First-principles data

Q: What does MACE-MPA-0 (machine-learned potential) give for ZrRuN2 [P-3m1] (remark: doubtful: it relaxed to a cell whose proportions differ from the given one's by over 8%)?
A: The unit-cell volume is 45.46 Å³ and the number of atoms in the cell is 4.

Task: estimate the r2SCAN result for SiSn [I213].
Answer: volume of the conventional unit cell 393.5 Å³, number of atoms in the cell 16 and volume per atom 24.59 Å³